Fe2AgS4 in Fd-3m by GGA-PBEsol (remark: not the ground state) => cell volume V 899.9 Å³, number of atoms in the cell 56
NaCeP2Se6 in P2_1/c by RPBE => cell volume V (40 atoms) 1146 Å³
BaAg2SiSe2Te2 in Fmm2 by HSE => cell volume V 940.8 Å³, number of formula units Z 4, volume per atom 29.40 Å³
KScC2O6 in R-3 by GGA-PBEsol => cell volume V (hexagonal axes) 383.2 Å³, number of atoms in the cell 30
Pa3In in I4/mmm by r2SCAN+rVV10 => cell volume V 193.7 Å³, number of formula units Z 2, volume per atom 24.21 Å³
Ca2SnGeN4 in I-42m by r²SCAN => cell volume V 241.4 Å³, number of formula units Z 2
HfZr2Nb2N5 in R3m by PET-OMAD-S (machine-learned potential) => cell volume V (hexagonal axes, 30 atoms) 335.2 Å³
Pb2Cd3SnS6 in P3m1 by DFT-LDA => cell volume V (Z = 1) 257.3 Å³